Calculated properties

According to PBEsol, Pb3SSeTe [I4mm] has a unit cell volume (12 atoms) of 352.0 Å³.
According to PBEsol, Ba3As2N [P-62m] has a conventional cell volume (12 atoms) of 353.5 Å³.
According to SevenNet-0 (machine-learned potential), AlLa3Y2 [P4/mmm] has a cell volume of 195.4 Å³, a number of formula units Z of 1 and a volume per atom of 32.56 Å³.
According to r²SCAN, hexagonal Au$_{5}$Ca$_{3}$ [P$\bar{6}$2m, #189] has a volume of the conventional unit cell of 182.1 Å³ and a number of formula units Z of 1.
At the r²SCAN level, PbZrSi2O8 [Pmma] shows a unit cell volume of 270.5 Å³, a number of atoms in the cell of 24 and a volume per atom of 11.27 Å³.
According to r²SCAN+rVV10, CdI2-type GeTe$_{2}$ has a volume of the conventional unit cell of 85.20 Å³ and a number of formula units Z of 1.
At the PBEsol level, orthorhombic NaHS [Pmc2$_{1}$, #26] shows a unit cell volume (Z = 4) of 259.7 Å³ and a volume per atom of 21.64 Å³.
At the PBEsol level, tetragonal Ga$_{5}$YLa$_{4}$ [P4/mmm, #123] shows a unit cell volume (10 atoms) of 248.0 Å³.
At the PBEsol level, monoclinic InGaAsBi [Cm, #8] shows a cell volume (16 atoms) of 476.7 Å³.
At the PET-OMat-S (machine-learned potential) level, orthorhombic Hg$_{5}$S$_{2}$Se$_{2}$Te [Imm2, #44] shows a unit cell volume of 607.9 Å³, a number of formula units Z of 2 and a volume per atom of 30.39 Å³.
At the r²SCAN+rVV10 level, hexagonal TaK$_{3}$F$_{8}$ [P6$_{3}$mc, #186] shows a conventional cell volume of 354.0 Å³, a number of formula units Z of 2 and a volume per atom of 14.75 Å³.
According to PET-OMat-S (machine-learned potential), tetragonal Ag$_{2}$Pt$_{9}$Ni$_{3}$Ir$_{2}$ [I4/mmm, #139] has a unit cell volume (32 atoms) of 475.7 Å³ and a volume per atom of 14.87 Å³.
At the r²SCAN level, rhombohedral Ca$_{3}$TeO$_{6}$ [R$\bar{3}$, #148] shows a unit-cell volume (hexagonal axes) of 399.7 Å³ and a number of formula units Z of 3.
At the PBEsol level, orthorhombic SnHfO$_{4}$ [Cmmm, #65] shows a conventional cell volume (12 atoms) of 147.7 Å³ and a volume per atom of 12.31 Å³.
According to PET-MAD-S 1.6 (machine-learned potential), orthorhombic Ge$_{3}$Si$_{2}$C [Imm2, #44] has a unit cell volume (12 atoms) of 212.0 Å³ and a volume per atom of 17.67 Å³.
According to EAM (force field), CuAg [P4/nmm] has a conventional cell volume of 59.37 Å³ and a number of formula units Z of 2.